According to DFT-r2SCAN, Ca$_{3}$Ti$_{2}$O$_{7}$ (Cmcm, #63) (remark: has imaginary modes) has an electronic permittivity of 4.92, a refractive index of 2.22, a birefringence of 0.048, a reflectance below the gap of 0.143, an electronic polarisability of 19.3 Å³ per formula unit and a highest polar longitudinal frequency of 828 cm-1. As measured, Ca3Ti2O7 (Cmc21) has a refractive index of 2.16 (at 589 nm, along c).
At the SevenNet-0 (machine-learned potential) level, CoS (P6$_{3}$/mmc, #194) (constrained to the TaS lattice) shows a lowest optical phonon at the zone centre (negative if imaginary) of -272.5 cm⁻¹.